Computed values

At the DFT-r2SCAN level, Y2ScAgO in P4/mmm, #123 shows a density of electronic states at ε_F of 0.83 per eV per atom.
According to Eliashberg theory (on r2SCAN's linear response, with PBEsol's spin-orbit correction), CeHf3N4 in R-3m, #166 has an electronic heat capacity coefficient calculated with r2SCAN, after any correction for spin-orbit interaction of 10.05 mJ/(mol K²), an anisotropic Eliashberg T_c (r2SCAN, with any spin-orbit correction) of 0.3 K, a λ_e-ph of 0.33, a r2SCAN-based isotropic Migdal–Eliashberg critical temperature corrected for spin-orbit interaction where applicable of 0.0 K, a λ_ep⟨(ħω)²⟩ in r²SCAN, including any correction for spin–orbit coupling of 495 meV² and an ω_log of 26.4 meV.